[HSE06] antifluorite CMg2, C-site B: transition level above valence band (+1/0) = 0.25 eV, transition level below conduction band (+1/0) = 1.15 eV, transition level above valence band (0/-1) = 0.60 eV, transition level below conduction band (0/-1) = 0.80 eV
[r2SCAN+SOC] Ni9VZn2 (P4/mmm): spin magnetisation = 0.21 T
[PBEsol] CrFe3Te4 (P-43m), -3% biaxial strain in the (001) plane: volume = 22 Å³ per atom
[r²SCAN] AgO8V3 (P2_1/m): bulk modulus = 61 GPa
[r2SCAN+rVV10] Cl2PoTl4 (I-42d): energy above hull = 22 meV/atom, cohesive energy = 2.84 eV/atom, density = 8.11 g/cm³, formation energy with spin-orbit coupling = -0.690 eV/atom
[r²SCAN] AuFeSi2 (P4/mmm): computed band gap = 0.0 eV
[r²SCAN] CuO10Si4Sr (P4/ncc): elastic constant (C11) = 206 GPa, elastic constant (C12) = 97.1 GPa, elastic constant (C13) = 63.7 GPa, elastic constant (C33) = 113 GPa, elastic constant (C44) = 25.3 GPa, elastic constant (C66) = 59.1 GPa
[r2SCAN with HSE06 band edges] CdCu2SSe3Sn (Cm), Cd-site In, in the growth that favours it most: formation energy with Fermi level in mid gap = 0.06 eV